DFT results

We ran GGA-PBEsol on AgAl$_2$Se$_3$I (Cm) and found that its formation energy from the elements is -0.68 eV atom⁻¹.

We ran PET-OMAD-S (machine-learned potential) on ZnHfN2 (I41/amd) and found that its formation energy from the elements is -1.06 eV atom⁻¹.

We ran r2SCAN+rVV10 on SmYO2Br2 (P4mm) and found that its formation energy from the elements is -3.26 eV atom⁻¹.

We ran r²SCAN on Sr$_{10}$(AsO$_4$)$_6$S (P$\bar{3}$) and found that its formation energy from the elements is -2.52 eV atom⁻¹.

We ran r2SCAN+rVV10 on LiPuCl$_6$ (P$\bar{3}$1m) and found that its formation energy from the elements is -1.80 eV atom⁻¹.

When Ti$_2$Se (C2/m) is calculated with r²SCAN, the formation energy from the elements is -0.90 eV atom⁻¹.

When YZr$_{11}$ (P6/mmm) is calculated with r²SCAN, the formation energy from the elements is 0.07 eV atom⁻¹.

When Sc$_2$Ni$_3$Pt (R$\bar{3}$m) is calculated with WC (remark: doubtful: it includes the strain energy of another functional's geometry), the formation energy from the elements is -0.70 eV atom⁻¹.